Simulation summary

According to HSE06, trigonal CsCdMn2Br8 (cesium cadmium manganese bromide) (P-3, No. 147) has a theoretical band gap in one spin channel of 4.68 eV.